Computed values

compound  space group  method  result
Ag2In3  P-3m1  r2SCAN  formation energy 0.00 eV per atom
Zn2MnCl6  C2/c  r²SCAN+U+rVV10  calculated bandgap 4.08 eV
ScNi5Sb  P4/mmm  r2SCAN  absorption cross section per particle volume (C_abs/V) for a small sphere immersed in water, 400 to 700 nm 15 μm²/μm³; absorption cross section per particle volume (C_abs/V) for a small sphere immersed in water, 700 to 1350 nm 2.8 μm²/μm³
YPdAl4Ge2  R-3m  r2SCAN  yttrium electric field gradient (V_zz) 0.94 ×10²¹ V/m²; (V_xx − V_yy)/V_zz at the Y site 0.00; palladium electric field gradient (V_zz) -1.23 ×10²¹ V/m²; (V_xx − V_yy)/V_zz at the Pd site 0.00; absolute value of eQV_zz/h at the palladium nucleus 19.7 MHz; max. NQR freq. (Pd) 5.90 MHz